| crystal | symmetry | case | functional | remark | result |
|---|---|---|---|---|---|
| HfVTe4 | P2/m | - | r2SCAN+rVV10 | - | C$_{11}$ 79.0 GPa; C$_{12}$ 19.5 GPa; C$_{13}$ 20.1 GPa; C$_{22}$ 86.1 GPa; C$_{23}$ 17.7 GPa; C$_{33}$ 36.8 GPa |
| K1 S4 Si1 Y1 | P2$_1$, monoclinic | - | r2SCAN | - | V$_{zz}$ at the K nucleus 0.86 ×10²¹ V/m²; EFG asymmetry (K) 0.44; absolute value of the nuclear quadrupole coupling constant of potassium 1.26 MHz; frequency of the uppermost K NQR line 0.648 MHz; V$_{zz}$ at the Y nucleus 3.76 ×10²¹ V/m²; EFG asymmetry (Y) 0.83 |
| O20 Sb1 V7(010) surface | P1, triclinic | - | r2SCAN+rVV10 | - | surface energy 0.64 J/m^2 |
| Rb3La2CeS6 | C2/m | - | r2SCAN+rVV10 | - | formation energy relative to the convex hull 0.0 meV atom⁻¹; cohesive energy 4.98 eV/atom; D$_{calc}$ 3.98 g/cm3 |
| Ba1 Co1 O8 V2 | P$\bar{3}$, trigonal | - | r2SCAN+U | - | C$_{15}$ 4.6 GPa |
| KFeS2 | C2/c | (111) surface | r2SCAN | - | surface energy 0.39 J/m^2 |
| Ca1 Cl6 Cs2 Ge1 | Fm$\bar{3}$m, cubic | - | HSE12 | - | conduction-band effective mass 0.54 mₑ |
| ordered Hf$_{0.25}$Ti$_{0.75}$ | Pmmn, orthorhombic | - | r2SCAN | - | shear modulus μ 53.1 GPa; Young modulus 138 GPa; Poisson's ratio ν 0.30; D$_{calc}$ 7.20 g/cm3; bulk modulus (K) 114 GPa; universal elastic anisotropy (A$_U$) 0.02 |
| Cr3 Ga2 V3 | R32, rhombohedral | - | r2SCAN | - | C$_{11}$ 230 GPa; C$_{12}$ 64.3 GPa; C$_{13}$ 40.9 GPa; C$_{33}$ 255 GPa; C$_{44}$ 81.7 GPa; C$_{14}$ 10.4 GPa |
| Al8 Ir2 Pd1 | Immm, orthorhombic | - | r2SCAN | - | maximum ρλ over the transport axes 28.4 ×10⁻¹⁶ Ω m² |
| Cu1 Fe1 Sn1 | Cmcm, orthorhombic | - | PBEsol+DMFT | - | maximum long-time d-shell magnetic moment in the paramagnetic phase 1.672 Bohr magnetons; largest unscreened (instantaneous) d-shell local moment 2.247 Bohr magnetons; mass enhancement factor 4.267 |
| C$_6$H$_8$Cl$_4$N$_4$Pd | P2$_1$/c, monoclinic | - | r2SCAN+rVV10 | - | shear modulus μ 9.9 GPa; Young modulus 26.3 GPa; Poisson's ratio ν 0.32; D$_{calc}$ 2.35 g/cm3; bulk modulus (K) 19.0 GPa; universal elastic anisotropy (A$_U$) 7.2 |
| potassium hexaiodotellurate | Fm$\bar{3}$m, cubic | - | PBEsol | - | frequency of the lowest Γ-point optical mode (negative values denote imaginary frequencies) -29.49 1/cm; average ε$_∞$ 6.089; long-wavelength index of refraction (isotropic average) 2.468; birefringence (n$_e$ − n$_o$) 0.000 |
| Pt2 Se4 Te2 Ti1 | P$\bar{3}$m1, trigonal | +2% uniaxial strain along [11-20] | r2SCAN+D3(BJ) | - | frequency of the lowest Γ-point optical mode (negative values denote imaginary frequencies) 26.09 1/cm |
| zinc oxide (11$\bar{2}$0) [P6$_3$mc]/cadmium cyanamide (11$\bar{2}$0) [R$\bar{3}$m] | - | - | r2SCAN+rVV10 | - | ideal work of separation 0.857 J/m^2; shortest nearest-neighbour distance across the interface 2.04 Å; potential step due to the interface dipole 1.52 eV |
| As1 Mg1 P1 Si1 | I2$_1$2$_1$2$_1$, orthorhombic | substitutional C on the As site ($\mathrm{C_{As}}$), in the growth that favours it most | r2SCAN with HSE06 band edges | further charges may be stable | defect formation energy at mid-gap 2.23 eV |
| Ag1 Au1 Se2 | C2/m, monoclinic | - | vdW-DF | doubtful: it relaxed to a cell whose proportions differ from the given one's by over 8% | calculated E$_{gap}$ 0.00 eV |
| amorphous (SiO$_2$)$_{0.62}$(CaO)$_{0.38}$ | - | - | r2SCAN+rVV10 | a learned potential made the glass | optical dielectric constant 2.56; static dielectric constant κ 7.49 |
| Fe1 Ga1 Ru1 V1 | F$\bar{4}$3m, cubic | - | r2SCAN | - | logarithmic volume derivative of the magnetic moment 13.8; bulk modulus (K) 193 GPa |
| a-Al$_{0.9}$Ga$_{0.1}$O$_{1.5}$/InGaP$_2$ interface | - | - | r2SCAN with hybrid band edges | a learned potential made the glass; this method failed its lab check | CBM of Al$_{0.9}$Ga$_{0.1}$O$_{1.5}$ relative to InGaP$_2$ 1.693 eV; VBM of InGaP$_2$ relative to Al$_{0.9}$Ga$_{0.1}$O$_{1.5}$ 3.363 eV |
| Mn6 Sn6 Tm1 | P6/mmm, hexagonal | - | r2SCAN | - | mean Bader atomic volume of thulium 16.7 Å3; mean Bader atomic volume of manganese 14.2 Å3; mean Bader atomic volume of tin 24.4 Å3 |
| tinaksite (K$_2$NaCa$_2$TiSi$_7$O$_{19}$(OH)) | - | - | r2SCAN | - | occupation n_3p per Si atom 0.9; VBM-referenced center of mass of the occupied Si 3p partial DOS -4.43 eV; occupation n_2p per O atom 5.2; VBM-referenced center of mass of the occupied O 2p partial DOS -2.50 eV |
| FeCo3N | Pm-3m | - | r2SCAN | - | enthalpy of formation -0.01 eV/atom |
| tungsten diselenide (0001) [P6$_3$/mmc]/Bi$_2$Al$_4$O$_9$(100) [Pbam] | - | - | r2SCAN+rVV10 | - | ideal work of separation 0.152 J/m^2; shortest nearest-neighbour distance across the interface 3.51 Å; potential step due to the interface dipole -0.0895 eV |
| O6 Si2 Ti1 | C2, monoclinic | +2.4% uniaxial strain along [010] | HSE06 | - | calculated E$_g$^dir 6.092 eV |
| La6 S2 Sb1 Se3 | C2/m, monoclinic | - | r2SCAN+rVV10 | metallic, and in good metals electrons carry most of the heat | B/G 1.93; compressional wave velocity 4.52 km s⁻¹; transverse elastic wave velocity v$_t$ 2.50 km s⁻¹; average elastic wave velocity v$_m$ 2.79 km s⁻¹; θ$_D$ 272 K; glass limit of κ$_{lat}$ 0.57 W/mK |
| Ba3 Mn1 O9 Sb2 | P$\bar{3}$m1, trigonal | at 300 K | r2SCAN+U | - | 50% thermal conductivity accumulation frequency 63 1/cm; 90% thermal conductivity accumulation frequency 209 1/cm |
| Al2 B2 Ga1 N5 | Imm2, orthorhombic | - | DSH | - | calculated E$_g$^dir 4.847 eV |
| S32 V17 | P$\bar{1}$, triclinic | - | HSE06 | - | calculated E$_{gap}$ 0.11 eV |
| MnPO4 | C2/c | - | r2SCAN+U and HSE06 | - | frequency of the strongest IR mode 923 1/cm; integrated molar absorption coefficient of the strongest IR band 1694 km/mol; summed IR intensity ΣI_IR 6167 km/mol; highest infrared-active longitudinal optical mode frequency 1192 1/cm |
| Al4 As2 N1 P1 | P$\bar{4}$m2, tetragonal | - | PBEsol | doubtful | total (electronic + ionic) dielectric constant 13.7 |
| Au5ZnIn | Cmcm | - | r2SCAN | - | free-carrier plasma frequency 6.86 eV; √⟨v_F²⟩ 11.6 ×10⁵ m/s; bulk resistivity × electron mean free path 12.5 ×10⁻¹⁶ Ω m²; minimum plasma frequency 6.60 eV; max. plasma freq. 7.30 eV; figure of merit ρλ along the optimal transport axis 11.4 ×10⁻¹⁶ Ω m² |